DFT results

Al3N7Ti4(01-12) slab [P3m1] | r2SCAN meta-GGA | surface energy: 1.8 J/m²
Ru2CoNiAl4 [P4mm] | r2SCAN meta-GGA | bulk modulus: 200 GPa
Ga4Ir3NiSr2 [P-4m2] | r2SCAN meta-GGA | volume: 19 Å³ per atom
CaVO2 [R-3m], start: r²SCAN | G₀W₀@r2SCAN | band gap by G0W0 from r2SCAN: 2.87 eV | least direct gap within one spin by G0W0 from r2SCAN: 2.91 eV | splitting of the conduction edge between the spins by G0W0 from r2SCAN: 0.00 eV | splitting of the valence edge between the spins by G0W0 from r2SCAN: 0.00 eV